At the r2SCAN, with faces that PET-OMat relaxed and DFT didn't level, MgMoB4 in P6/mmm, #191 shows an E_f of a 5 nm particle (ML-relaxed slabs, no DFT relaxation) of -0.186 eV/atom.

At the r2SCAN, with faces that PET-OMat relaxed and DFT didn't level, YTiNbO6 in Cm shows an E_f of a 5 nm particle (ML-relaxed slabs, no DFT relaxation) of -3.293 eV/atom.